Computed values

Task: estimate the r²SCAN+rVV10 result for C₇H₁₄O₂Cl₂ in P1.
Answer: electron density-of-states effective mass 1.6 m_0, effective density of states at the conduction band edge at 300 K 5.2e+19 per cm³, energy separation between the two lowest conduction bands 0.10 eV, hole effective mass 6.7 m_0, hole DOS effective mass 15 m_0 and valence band effective density of states Nv at 300 K 1.5e+21 per cm³

Task: estimate the DFT-r2SCAN result for Li₂O₆PaRu in R3̄.
Answer: electron density-of-states effective mass 3.5 m_0, effective density of states at the conduction band edge at 300 K 1.6e+20 per cm³, energy difference from the first conduction band to the next with the same spin 0.26 eV, hole effective mass 3.0 m_0, hole DOS effective mass 3.6 m_0 and valence band effective density of states Nv at 300 K 1.7e+20 per cm³

Task: estimate the DFT-r2SCAN result for F₆Na₂Sb in P4₂/mnm.
Answer: electron density-of-states effective mass 5.7 m_0, effective density of states at the conduction band edge at 300 K 3.4e+20 per cm³, energy difference from the first conduction band to the next with the same spin 0.00 eV, hole effective mass 6.4 m_0, hole DOS effective mass 8.3 m_0 and valence band effective density of states Nv at 300 K 6e+20 per cm³

Task: estimate the r²SCAN+rVV10 result for C10H18O2 in P21.
Answer: electron density-of-states effective mass 11 m_0, effective density of states at the conduction band edge at 300 K 9.2e+20 per cm³, energy separation between the two lowest conduction bands 0.00 eV, hole effective mass 10 m_0, hole DOS effective mass 13 m_0 and valence band effective density of states Nv at 300 K 1.2e+21 per cm³

Task: estimate the DFT-r2SCAN result for MgPu2O8 in C2/m.
Answer: electron density-of-states effective mass 2.6 m_0, effective density of states at the conduction band edge at 300 K 1e+20 per cm³, energy difference from the first conduction band to the next with the same spin 0.02 eV, hole effective mass 9.1 m_0, hole DOS effective mass 9.7 m_0 and valence band effective density of states Nv at 300 K 7.6e+20 per cm³

Q: What does r²SCAN+rVV10 give for SiSe₂ (silicon(IV) selenide) in I4/mcm?
A: The electron density-of-states effective mass is 0.58 m_0, the effective density of states at the conduction band edge at 300 K is 1.1e+19 per cm³, the energy separation between the two lowest conduction bands is 1.56 eV, the hole effective mass is 1.5 m_0, the hole DOS effective mass is 1.5 m_0 and the valence band effective density of states Nv at 300 K is 4.7e+19 per cm³.

Q: What does r²SCAN+U give for CrF₆FeIn in C2?
A: The electron density-of-states effective mass is 2.3 m_0, the effective density of states at the conduction band edge at 300 K is 8.5e+19 per cm³, the energy difference from the first conduction band to the next with the same spin is 0.32 eV, the E_CBM(opposite spin) − E_CBM is 0.83 eV, the hole DOS effective mass is 27 m_0 and the valence band effective density of states Nv at 300 K is 3.4e+21 per cm³.

Task: estimate the r²SCAN+rVV10 result for Ba₂GaTe₅Y in Cmc2₁.
Answer: electron density-of-states effective mass 0.30 m_0, effective density of states at the conduction band edge at 300 K 4.1e+18 per cm³, energy separation between the two lowest conduction bands 0.47 eV, hole effective mass 0.68 m_0, hole DOS effective mass 0.86 m_0 and valence band effective density of states Nv at 300 K 2e+19 per cm³